DFT results

| Crystal | Symmetry | Method | Result |
|---|---|---|---|
| tetragonal Pd6FeZr | P4/mmm, No. 123 | DFT (PBEsol) | Drude plasma energy ħω_p in the majority-spin channel 3.0 eV; density of states at the Fermi energy in the majority spin channel 0.15 per eV per atom; majority-spin electron–phonon coupling constant λ 0.12; majority-spin transport electron-phonon coupling constant 0.12; plasma frequency of the minority-spin carriers 1.9 eV; minority-spin DOS at EF 0.23 per eV per atom |
| YbCuAl | P-62m | r2SCAN meta-GGA | plasma energy ħω_p 3.6 eV; square root of the mean-square Fermi velocity 0.30 ×10⁶ m/s; logarithmic moment ωln of the Eliashberg function 14 meV; Allen–Dynes root-mean-square phonon frequency ω2 18 meV; λ⟨(ħω)²⟩ 83 meV²; phonon energy at which the cumulative electron-phonon coupling λ(ω) reaches half its total 12 meV |
| LaSn2 | Cmmm | PBEsol + SOC | a-axis plasma energy 4.6 eV; ħω_p,b 3.8 eV; plasma frequency ωp along c 3.9 eV |
| hexagonal RhLa2Si3 | P6/mmm, No. 191 | r2SCAN meta-GGA | plasma energy ħω_p 2.7 eV; square root of the mean-square Fermi velocity 0.43 ×10⁶ m/s; logarithmic moment ωln of the Eliashberg function 17 meV; Allen–Dynes root-mean-square phonon frequency ω2 22 meV; λ⟨(ħω)²⟩ 140 meV²; phonon energy at which the cumulative electron-phonon coupling λ(ω) reaches half its total 16 meV |
| rhombohedral ordered La2AsSe0.75S0.25 | R-3m, No. 166 | r2SCAN meta-GGA | plasma energy ħω_p 3.9 eV; square root of the mean-square Fermi velocity 0.67 ×10⁶ m/s; logarithmic moment ωln of the Eliashberg function 15 meV; Allen–Dynes root-mean-square phonon frequency ω2 16 meV; λ⟨(ħω)²⟩ 66 meV²; phonon energy at which the cumulative electron-phonon coupling λ(ω) reaches half its total 14 meV |
| tetragonal Al4RhLaSi2 | P4/mmm, No. 123 | r2SCAN meta-GGA | a-axis plasma energy 4.1 eV; plasma frequency ωp along c 3.1 eV |
| orthorhombic Al3NiY | Pnma, No. 62 | r2SCAN meta-GGA | plasma energy ħω_p 3.6 eV; square root of the mean-square Fermi velocity 0.50 ×10⁶ m/s; logarithmic moment ωln of the Eliashberg function 21 meV; Allen–Dynes root-mean-square phonon frequency ω2 24 meV; λ⟨(ħω)²⟩ 160 meV²; phonon energy at which the cumulative electron-phonon coupling λ(ω) reaches half its total 22 meV |
| tetragonal SnPd2SrSi | P4/nmm, No. 129 | r2SCAN meta-GGA | plasma energy ħω_p 4.8 eV; square root of the mean-square Fermi velocity 0.63 ×10⁶ m/s; electronic density of states N(EF) for both spin directions 0.45 per eV per atom; Eliashberg coupling constant λ 0.67; λtr 0.76; phonon energy ħω where cumulative λtr(ω) reaches λtr/2 8.0 meV |
| rhombohedral BiIn2Te | R-3m, No. 166 | PBEsol + SOC | plasma energy ħω_p 5.6 eV; square root of the mean-square Fermi velocity 0.86 ×10⁶ m/s; electronic density of states N(EF) for both spin directions 0.49 per eV per atom; Eliashberg coupling constant λ 0.81; λtr 0.82; phonon energy ħω where cumulative λtr(ω) reaches λtr/2 8.3 meV |
| hexagonal Zn5La | P6/mmm, No. 191 | r2SCAN meta-GGA | plasma energy ħω_p 4.3 eV; square root of the mean-square Fermi velocity 0.60 ×10⁶ m/s; electronic density of states N(EF) for both spin directions 0.36 per eV per atom; Eliashberg coupling constant λ 0.55; λtr 0.51; phonon energy ħω where cumulative λtr(ω) reaches λtr/2 11 meV |
| tetragonal RuNiCaB2 | I-4m2, No. 119 | r2SCAN meta-GGA | plasma energy ħω_p 2.0 eV; square root of the mean-square Fermi velocity 0.39 ×10⁶ m/s; electronic density of states N(EF) for both spin directions 0.13 per eV per atom; Eliashberg coupling constant λ 0.17; λtr 0.18; phonon energy ħω where cumulative λtr(ω) reaches λtr/2 23 meV |
| orthorhombic Ga2NiPr | Cmmm, No. 65 | r2SCAN meta-GGA | plasma energy ħω_p 4.4 eV; square root of the mean-square Fermi velocity 0.49 ×10⁶ m/s; electronic density of states N(EF) for both spin directions 0.59 per eV per atom; Eliashberg coupling constant λ 0.64; λtr 0.70; phonon energy ħω where cumulative λtr(ω) reaches λtr/2 12 meV |